[r2SCAN+rVV10] Sc4GeTe4 (space group C2/m): constant-volume heat capacity at 50 K = 76.5 J/(mol K), constant-volume heat capacity at 100 K = 153.9 J/(mol K), constant-volume heat capacity at 200 K = 201.6 J/(mol K), constant-volume heat capacity at 298 K = 214.2 J/(mol K), constant-volume heat capacity at 600 K = 221.4 J/(mol K), constant-volume heat capacity at 1000 K = 223.2 J/(mol K)
[r2SCAN] SnV3 (space group Pm-3n): constant-volume heat capacity at 50 K = 17.2 J/(mol K), constant-volume heat capacity at 100 K = 53.6 J/(mol K), constant-volume heat capacity at 200 K = 84.0 J/(mol K), constant-volume heat capacity at 298 K = 92.0 J/(mol K), constant-volume heat capacity at 600 K = 98.0 J/(mol K), constant-volume heat capacity at 1000 K = 99.2 J/(mol K)
[r2SCAN+U] CrMnCoO4 (space group P4122): constant-volume heat capacity at 50 K = 10.5 J/(mol K), constant-volume heat capacity at 100 K = 42.0 J/(mol K), constant-volume heat capacity at 200 K = 99.4 J/(mol K), constant-volume heat capacity at 298 K = 130.9 J/(mol K), constant-volume heat capacity at 600 K = 161.7 J/(mol K), constant-volume heat capacity at 1000 K = 169.4 J/(mol K)
[r2SCAN] HgCu2GeTeS3 (space group Cm): constant-volume heat capacity at 50 K = 70.4 J/(mol K), constant-volume heat capacity at 100 K = 125.6 J/(mol K), constant-volume heat capacity at 200 K = 172.0 J/(mol K), constant-volume heat capacity at 298 K = 185.6 J/(mol K), constant-volume heat capacity at 600 K = 196.0 J/(mol K), constant-volume heat capacity at 1000 K = 198.4 J/(mol K)
[r2SCAN+rVV10] C2H10As2N2O4 (space group C2/c): constant-volume heat capacity at 50 K = 50 J/(mol K), constant-volume heat capacity at 100 K = 96 J/(mol K), constant-volume heat capacity at 200 K = 158 J/(mol K), constant-volume heat capacity at 298 K = 204 J/(mol K), constant-volume heat capacity at 600 K = 308 J/(mol K), constant-volume heat capacity at 1000 K = 386 J/(mol K)
[r2SCAN+rVV10] K2TeS3 (space group P21/c): constant-volume heat capacity at 50 K = 56.4 J/(mol K), constant-volume heat capacity at 100 K = 99.6 J/(mol K), constant-volume heat capacity at 200 K = 130.8 J/(mol K), constant-volume heat capacity at 298 K = 140.4 J/(mol K), constant-volume heat capacity at 600 K = 147.0 J/(mol K), constant-volume heat capacity at 1000 K = 148.8 J/(mol K)
[r2SCAN] PtZnF6 (space group P-31c): constant-volume heat capacity at 50 K = 31.2 J/(mol K), constant-volume heat capacity at 100 K = 79.2 J/(mol K), constant-volume heat capacity at 200 K = 136.0 J/(mol K), constant-volume heat capacity at 298 K = 163.2 J/(mol K), constant-volume heat capacity at 600 K = 188.8 J/(mol K), constant-volume heat capacity at 1000 K = 195.2 J/(mol K)
[r2SCAN+rVV10] NiKPS4 (space group P42/mnm): constant-volume heat capacity at 50 K = 45.5 J/(mol K), constant-volume heat capacity at 100 K = 86.8 J/(mol K), constant-volume heat capacity at 200 K = 130.9 J/(mol K), constant-volume heat capacity at 298 K = 149.8 J/(mol K), constant-volume heat capacity at 600 K = 167.3 J/(mol K), constant-volume heat capacity at 1000 K = 172.2 J/(mol K)